Simulation summary

formula & symmetry & method & remark & total spin moment [μB/formula unit] \\
\hline
LaMnTiGe2 & I-4m2 & DFT (r2SCAN) & doubtful; other calculations of this phase find no net moment & 2.35 \\
CdRb$_{4}$Cl$_{6}$ & R$\bar{3}$c, #167 & r2SCAN+rVV10 & - & 0.00 \\